Calculated properties

the (001) LaY15O24 surface in C2, No. 5 (outermost layer YO2, subsurface O, 2 Y, YO3 and YO2, from the bulk band edges) was studied in HSE06, where its surface electron affinity equals 0.4 eV.